Calculated properties

| compound | space group | theory | result |
|---|---|---|---|
| CaC6 | R-3m | DFT-r2SCAN | volume of the conventional unit cell (hexagonal axes, 21 atoms) 217.1 Å³; volume per atom 10.34 Å³ |
| FeB | Cmcm | DFT-r2SCAN | volume of the conventional unit cell 64.48 Å³; number of atoms in the cell 8; volume per atom 8.060 Å³ |
| Nb2Ru | P-3m1 | DFT (LDA) | volume of the conventional unit cell 95.41 Å³; number of formula units Z 2 |
| SiGe | Pmm2 | DFT-PBEsol | volume of the conventional unit cell 171.6 Å³; number of formula units Z 4; volume per atom 21.44 Å³ |
| Ba8Al10O5(BO3)12 | P-1 | DFT-r2SCAN | volume of the conventional unit cell (Z = 1) 929.4 Å³; volume per atom 13.09 Å³ |
| CaLaSi4 | P6/mmm | DFT-r2SCAN | volume of the conventional unit cell (Z = 1) 125.7 Å³; volume per atom 20.95 Å³ |
| Ca2ScSe3 | Immm | PET-OMAD-S (machine-learned potential) | volume of the conventional unit cell 274.7 Å³; number of atoms in the cell 12 |
| HgZn4SSe4 | I-4m2 | r2SCAN+rVV10 | volume of the conventional unit cell 459.0 Å³; number of formula units Z 2 |
| ScCoPdIn | F-43m | DFT-r2SCAN | volume of the conventional unit cell (16 atoms) 264.6 Å³ |
| rock-salt AlAs | - | GFN1-xTB (tight binding) | volume of the conventional unit cell 132.5 Å³; number of atoms in the cell 8 |
| Au5Ga2Ge2 | C2/m | PET-OMAD-S (machine-learned potential) | volume of the conventional unit cell (18 atoms) 346.6 Å³ |
| Cd2AlIn3O8 | R-3m | DFT-PBE | volume of the conventional unit cell (hexagonal axes) 568.4 Å³; number of formula units Z 3 |
| ZrGa2F8 | C2/m | DFT-r2SCAN | volume of the conventional unit cell 307.8 Å³; number of formula units Z 2 |
| V2Pt2Se5Te3 | P3m1 | rVV10 | volume of the conventional unit cell 285.3 Å³; number of formula units Z 1 |
| Ni6SiSe2 | I4mm | PET-OMat-S (machine-learned potential) | volume of the conventional unit cell (Z = 2) 234.9 Å³ |
| Gd3Mg | I4/mmm | DFT-r2SCAN | volume of the conventional unit cell 251.8 Å³; number of atoms in the cell 8; volume per atom 31.48 Å³ |